DFT results

Task: estimate the HSE06+D3(BJ) result for Br2 H2 Pt1 (Cmmm).
Answer: softest optical mode frequency at q = 0 (negative if unstable) 100.6 1/cm

Task: estimate the SevenNet-l3i5 (machine-learned potential) result for Ba1 La1 Si2 Zn2 (P-3m1) (biaxially strained by -2% in the (0001) plane).
Answer: softest optical mode frequency at q = 0 (negative if unstable) 56.99 1/cm

Q: What does DFT (r2SCAN) give for C3 Lu2 N6 (C2/m)?
A: The softest optical mode frequency at q = 0 (negative if unstable) is 85.18 1/cm, the Tr(κL)/3 at room temperature is 9.465 W/m·K and the average lattice thermal conductivity of the isotopically pure crystal at room temperature is 9.470 W/m·K.

Task: estimate the PET-OMAD-S+D3(BJ) (machine-learned potential) result for Br1 I1 Pb1 (R-3m).
Answer: softest optical mode frequency at q = 0 (negative if unstable) 19.76 1/cm

Task: estimate the DFT (PBEsol) result for Au1 Co1 S2 (R-3m).
Answer: softest optical mode frequency at q = 0 (negative if unstable) 90.34 1/cm

Task: estimate the hybrid DFT (HSE06) result for Ga1 Ta1 W2 (P4/mmm).
Answer: softest optical mode frequency at q = 0 (negative if unstable) 120.7 1/cm

Task: estimate the PET-OMat-S (machine-learned potential) result for Ba2CuAu (R3m).
Answer: softest optical mode frequency at q = 0 (negative if unstable) 50.31 1/cm

Q: What does MACE-MPA-0+D3(BJ) (machine-learned potential) give for Mg6 Se1 Te5 (R3)?
A: The softest optical mode frequency at q = 0 (negative if unstable) is 34.39 1/cm.

Task: estimate the DFT (r2SCAN) result for In2Ga2N3As (Pmm2) (+1.2% biaxial strain in the (010) plane).
Answer: softest optical mode frequency at q = 0 (negative if unstable) 64.36 1/cm

Q: What does MACE-MPA-0 (machine-learned potential) give for B1 Ca1 Pt3 (P-6m2)?
A: The softest optical mode frequency at q = 0 (negative if unstable) is 74.86 1/cm.

Task: estimate the r2SCAN+D3(BJ)-ATM result for Al2 Ga1 In3 N6 (P3m1).
Answer: softest optical mode frequency at q = 0 (negative if unstable) 54.37 1/cm

Q: What does DFT (PBEsol) give for Cr1 Se2 Ti1 (P-31m) (remark: doubtful)?
A: The softest optical mode frequency at q = 0 (negative if unstable) is 63.82 1/cm.

Q: What does DFT (PBEsol) give for Pb3HgS2Te2 (P3m1) (on the lattice of Cd3HgS2Te2)?
A: The softest optical mode frequency at q = 0 (negative if unstable) is -27.08 1/cm.

Q: What does DFT (PBEsol) give for Rh2 Zr1 (P63/mmc)?
A: The softest optical mode frequency at q = 0 (negative if unstable) is 76.43 1/cm, the ρph(300 K) in the ab plane is 36.15 μΩ cm, the 300 K lattice-scattering resistivity along c is 17.81 μΩ cm, the total EPC strength λ is 0.292 and the electronic mean free path at room temperature is 6.923 nm.

Task: estimate the PET-OMat-S (machine-learned potential) result for Cu1 V3 (Cmmm) (P = 20 GPa).
Answer: softest optical mode frequency at q = 0 (negative if unstable) 104.1 1/cm

Q: What does hybrid DFT (HSE06) give for Ni2 Si2 V1 (I4/mmm) (in the unit cell of TaNi2Si2)?
A: The softest optical mode frequency at q = 0 (negative if unstable) is 150.7 1/cm.